formula, symmetry, functional, result
Ta4GeC2N, P-6m2, r2SCAN, unit-cell volume (8 atoms) 101.0 Å³; volume per atom 12.62 Å³
BaNb2V2O11, R-3m, r2SCAN, "unit-cell volume (hexagonal axes, Z = 3) 755.5 Å³"